DFT results

Calculations on Mg3As2 in I-42d with HSE yield a computed minimum direct band gap of 1.99 eV. Measurements on Mg3As2 (cubic, Ia-3) find a band gap of 2.6 eV.
Calculations on BiBaCs in #129 with HSE yield a computed minimum direct band gap of 1.16 eV.
Calculations on AgYTe₂ in #166 with HSE yield a computed minimum direct band gap of 2.47 eV.
Calculations on RbCuSe in P63/mmc with HSE yield a computed minimum direct band gap of 1.25 eV.